{"compound": "SnInLa₁₄", "space_group": "P4/mmm", "system": "neutral lanthanum-site vacancy (VLa) (site 2 of 5), supercell size: 32 atoms", "method": "HSE06", "density of states within about 0.4 eV of the Fermi level [states/eV per atom]": 1.109}
{"compound": "NiPt₂PdSi₂", "space_group": "P3m1", "method": "WC", "density of states within about 0.4 eV of the Fermi level [states/eV per atom]": 0.310}
{"compound": "GaPtLaN", "space_group": "P4/nmm", "system": "neutral gallium-on-lanthanum antisite defect (GaLa), supercell size: 32 atoms", "method": "PBEsol", "density of states within about 0.4 eV of the Fermi level [states/eV per atom]": 0.334}
{"compound": "Rh₂Pt₂Ca₃Ge₄", "space_group": "C2/m", "system": "silicon at the germanium position (SiGe) (3-fold site), on 1 of 12 sublattice sites", "method": "PBEsol", "density of states within about 0.4 eV of the Fermi level [states/eV per atom]": 0.407}